[r²SCAN+rVV10] amorphous La72Al28 oxide (remark: a learned potential made the glass; this method failed its lab check; its conductivities tend to be low): Allen–Feldman (AF) thermal conductivity at room temperature = 0.730 W/(m K), thermal diffusivity κ/(ρc) at room temperature = 0.345 mm²/s